Simulation summary

Zr2CoP (space group P21/m) by DFT (r2SCAN) => net spin moment 0.00 μB per atom
TaNb2C3 (space group P4/nmm), (100) surface, 4.7 Å film by PET-OMAD-S (machine-learned potential) => surface energy γ 3.44 J m-2
KLiB2Br8 (space group R-3) by r2SCAN+rVV10 => in-plane (ab) electron effective mass 0.90 m₀, c-axis electron effective mass 20 m₀
FePd9Ag2 (space group P4/mmm) by r2SCAN with spin–orbit coupling => Fe orbital moment for magnetization along the c axis 0.050 μ_B
PuO$_2$(IO$_3$)$_2$ (space group P2$_1$/c) by hybrid DFT (HSE06) => calculated minimum vertical gap between the valence and conduction bands 3.15 eV
RhVO4 (space group C2/m) by r2SCAN+U with independent particles and r2SCAN+U's gap, where absorption reaches 1 per μm (remark: by direct transitions alone, 0.14 eV above the indirect gap) => photon energy at which the absorption coefficient reaches 1 μm⁻¹ 1.47 eV
Np$_2$Pt$_2$In (space group P4/mbm) by DFT (r2SCAN) => G 36.7 GPa, E 98.3 GPa, Poisson's ratio 0.34, mass density 14.2 g/cc, modulus of hydrostatic compression 103 GPa, universal elastic anisotropy (A$_U$) 0.24
Zr$_3$PdSi$_3$ (space group C2/m) by DFT (r2SCAN) => enthalpy of formation -0.98 eV atom⁻¹
CoZrBr6 (space group C2/c), at 300 K by r2SCAN+U+rVV10 => frequency at 50% cumulative lattice thermal conductivity 29 1/cm, frequency at 90% cumulative lattice thermal conductivity 59 1/cm
L11 AgSbTe$_2$ by r2SCAN with spin–orbit coupling (remark: The undoped crystal's own electrons and holes change the coefficient by 10 μV/K or more up to 10²¹ per cm³ at 300 K, up to 10²¹ at 600 K and up to 10²¹ at 900 K, and the second set's often at heavier doping and lower temperature too. Those values hang on the overlap, and on giving electrons and holes the same relaxation time. r2SCAN can close a real gap. HSE06 gives these bands no gap) => Seebeck coefficient α at room temperature without doping 21 μV K⁻¹, Seebeck coefficient α at 600 K without doping 23 μV K⁻¹, Seebeck coefficient α at 900 K without doping 16 μV K⁻¹
wurtzite AlN (space group P63mc), interstitial Fe by hybrid DFT (HSE06) => (3+/2+) triple donor level above the valence band 0.14 eV, (3+/2+) triple donor level below the conduction band 5.46 eV, (2+/1+) double donor level above the valence band 2.08 eV, (2+/1+) double donor level below the conduction band 3.52 eV, (1+/0) donor level above the valence band 4.08 eV, (1+/0) donor level below the conduction band 1.52 eV
La$_2$PdAuGe$_2$ (space group P-6m2) by DFT (r2SCAN) => DOS at the Fermi level (SOC included) 0.37 per eV per atom
CsTl$_3$Se$_2$ (space group C2/m) by r2SCAN+rVV10 => energy above the hull (EAH) 13 meV/atom, atomization energy per atom 2.88 eV atom⁻¹, mass density 7.20 g/cc, formation energy E$_f$ calculated with spin–orbit coupling (SOC) -0.630 eV atom⁻¹
LaMg$_2$GaGe (space group I4mm) by DFT (r2SCAN) => real permittivity ε′ at 633 nm 0.82, imaginary part of the dielectric constant at a wavelength of 633 nm 20
Ni2VS3 (space group P21/m) by r2SCAN with spin–orbit coupling => μ$_{orb}$ of V (spins ∥ b) -0.006 μ_B
Y$_3$Fe$_2$Co$_7$ (space group R-3m) by DFT (r2SCAN) => plasma frequency ω$_p$ 3.04 eV, rms Fermi velocity ⟨v_F²⟩^(1/2) 2.92 ×10⁵ m/s, ρλ 18.2 ×10⁻¹⁶ Ω m², min. plasma freq. 2.97 eV, maximum plasma frequency 3.17 eV, figure of merit ρλ along the optimal transport axis 16.4 ×10⁻¹⁶ Ω m²
Li2Zn(CO3)2 (space group R-3) by DFT (r2SCAN) => avg. Bader vol. (Li) 3.2 Å3, avg. Bader vol. (Zn) 8.6 Å3, avg. Bader vol. (C) 2.8 Å3, avg. Bader vol. (O) 13.2 Å3
Ba2OTe (space group P4/nmm), holes by HSE06 with spin–orbit coupling => Seebeck coefficient α for a doping density of 1e+18/cm³ at 900 K 706 μV K⁻¹, Seebeck coefficient α for a doping density of 1e+19/cm³ at 900 K 508 μV K⁻¹, Seebeck coefficient α for a doping density of 1e+20/cm³ at 900 K 312 μV K⁻¹, Seebeck coefficient α for a doping density of 1e+21/cm³ at 900 K 135 μV K⁻¹
Mg3ZnIn2 (space group P4/mmm) by DFT (r2SCAN) => plasma frequency ω$_p$ 8.92 eV, rms Fermi velocity ⟨v_F²⟩^(1/2) 13.4 ×10⁵ m/s, ρλ 8.74 ×10⁻¹⁶ Ω m², min. plasma freq. 8.66 eV, maximum plasma frequency 9.05 eV, figure of merit ρλ along the optimal transport axis 8.69 ×10⁻¹⁶ Ω m²
NaMnBO$_3$ (space group C2/c) by r2SCAN with spin–orbit coupling => MCA constant 0.014 MJ/m³, E$_{MAE}$ 0.0055 meV per magnetic atom
C$_7$H$_7$BrN$_2$O (space group P2$_1$) by r2SCAN+rVV10 => energy above the hull (EAH) 225 meV/atom, atomization energy per atom 4.88 eV atom⁻¹, mass density 1.91 g/cc
HfGeS (space group P4/nmm) by DFT (r2SCAN) => average vibrational frequency of the hafnium atoms 124 1/cm, average vibrational frequency of the germanium atoms 194 1/cm, average vibrational frequency of the sulfur atoms 269 1/cm
Hf$_2$NbGe$_6$ (space group C222) by DFT (r2SCAN) => imaginary part of the interband dielectric function at 0.5 eV 47, imaginary part of the interband dielectric function at 0.75 eV 33, imaginary part of the interband dielectric function at 1 eV 31, imaginary part of the interband dielectric function at 1.25 eV 29, imaginary part of the interband dielectric function at 1.5 eV 31, imaginary part of the interband dielectric function at 2 eV 29
TlUGeO$_5$ (space group C2/c) by r2SCAN+U => enthalpy of formation -2.41 eV atom⁻¹
VTa (space group Cmmm) by RPA@r2SCAN => enthalpy of formation 0.07 eV atom⁻¹
InGeTe (space group R-3m) by hybrid DFT (HSE06) => calculated bandgap 0.00 eV
CaLa5S8 (space group I-4) by DFT (r2SCAN) => stiffness coefficient c$_{16}$ 3.6 GPa
UO$_2$(SeO$_3$) (space group P2$_1$/m) by r2SCAN+rVV10 => G 24.1 GPa, E 58.6 GPa, Poisson's ratio 0.22, mass density 6.36 g/cc, modulus of hydrostatic compression 25.9 GPa, universal elastic anisotropy (A$_U$) 7.0
Mg$_6$Pd$_2$Ag (space group P-3m1) by DFT (r2SCAN) => stiffness coefficient c$_{11}$ 123 GPa, stiffness coefficient c$_{12}$ 52.6 GPa, stiffness coefficient c$_{13}$ 33.4 GPa, stiffness coefficient c$_{33}$ 127 GPa, stiffness coefficient c$_{44}$ 19.5 GPa, stiffness coefficient c$_{14}$ -16.1 GPa
Cs$_2$Tb$_6$N$_2$Te$_7$ (space group C2/m) by r2SCAN+rVV10 => stiffness coefficient c$_{46}$ 0.7 GPa
Ba$_5$Pd$_2$In (space group I4/mcm) by DFT (r2SCAN) => G 9.4 GPa, E 24.9 GPa, Poisson's ratio 0.32, mass density 5.47 g/cc, modulus of hydrostatic compression 23.2 GPa, universal elastic anisotropy (A$_U$) 0.89
Zn(NH3)CO3 (space group Pna21), N vacancy by r2SCAN+rVV10 with HSE06 band edges => 0–0 transition energy for hole capture starting from charge state 0 3.61 eV, reorganization energy for hole capture by the q = 0 defect 2.36 eV, mean phonon energy E$_{ph}$ for capture of a hole by the 0 charge state 99 meV, lower-bound Huang-Rhys factor for capture of a hole by the defect with charge 0 23.7, classical NMP hole-capture barrier (initial charge state 0) 0.17 eV, peak emission energy E$_{em}$ for hole capture at charge 0 (if radiative) 1.26 eV